HfTa$_2$WC$_4$ (space group P2/m) by PBEsol (remark: doubtful: the cell and its end members may not have kept one structure) => alloy formation enthalpy from the R$\bar{3}$m parent compounds Ta$_3$WC$_4$ and Hf$_3$WC$_4$ -21.77 meV per atom